compound	space group	method	result
ZrMn6AlSn5	P-6m2	DFT (PBEsol)	volume of the unit cell 209.8 Å³; number of formula units Z 1; volume per atom 16.14 Å³
CsZn₄BiAs₂	P4/mmm	optB88-vdW	volume of the unit cell (8 atoms) 206.6 Å³
infinite-layer SrCuO2	P4/mmm	r2SCAN meta-GGA	volume of the unit cell 52.91 Å³; number of formula units Z 1
M'-lutetium orthotantalate	-	DFT (PBEsol)	volume of the unit cell (12 atoms) 141.6 Å³
Pr₂NiCoO₆	R3̄	r2SCAN+U	volume of the unit cell (hexagonal axes) 338.1 Å³; number of formula units Z 3; volume per atom 11.27 Å³
inverse perovskite Sc₃AlC	-	DFT (PBEsol)	volume of the unit cell (Z = 1) 89.18 Å³
Sr₂MgAlN₃	P1̄	r2SCAN meta-GGA	volume of the unit cell (14 atoms) 214.9 Å³
NaO₃Cl	P2₁3	HSE06 hybrid DFT	volume of the unit cell 290.1 Å³; number of atoms in the cell 20
half-Heusler MnNiSb	F-43m	r2SCAN meta-GGA	volume of the unit cell 204.4 Å³; number of atoms in the cell 12
ZrTi₃C₄	Pm3̄m	DFT (PBEsol)	volume of the unit cell 85.54 Å³; number of formula units Z 1
Co₇Au₂	P3̄1m	DFT (PBEsol)	volume of the unit cell (Z = 1) 108.3 Å³
Bi₄MgTe₇	P3̄m1	r2SCAN+rVV10	volume of the unit cell 403.0 Å³; number of atoms in the cell 12
CoSbS	P213	DFT (PBE)	volume of the unit cell (Z = 4) 200.0 Å³; volume per atom 16.67 Å³
HgZn2TeSe2	Imm2	r2SCAN+D4+SOC	volume of the unit cell (Z = 2) 315.3 Å³
Ti2ZnGe3	Amm2	HSE06 hybrid DFT	volume of the unit cell (Z = 2) 187.0 Å³; volume per atom 15.59 Å³
Mo₆SnPb	Pm3̄	DFT (PBEsol)	volume of the unit cell (Z = 1) 131.8 Å³
MoRuN₂	P6₃/mmc	LAK	volume of the unit cell 82.50 Å³; number of formula units Z 2; volume per atom 10.31 Å³
Zr₈FeIr₃	C222	r2SCAN meta-GGA	volume of the unit cell (24 atoms) 482.4 Å³
Na₂Zr(OH)₆	P3̄	r2SCAN+rVV10	volume of the unit cell 141.0 Å³; number of formula units Z 1
RbCaRhF₆	F4̄3m	r2SCAN meta-GGA	volume of the unit cell 504.4 Å³; number of formula units Z 4
BaSrNi2Pb6	Amm2	DFT (PBEsol)	volume of the unit cell 538.6 Å³; number of formula units Z 2
TiMnH₇	R3m	DFT (PBE)	volume of the unit cell (hexagonal axes) 165.8 Å³; number of formula units Z 3
MgCuCrO₄	Pnma	PBE+U	volume of the unit cell (28 atoms) 309.7 Å³
AgCu₂Sc₃Se₆	C2/m	r2SCAN meta-GGA	volume of the unit cell (Z = 2) 513.4 Å³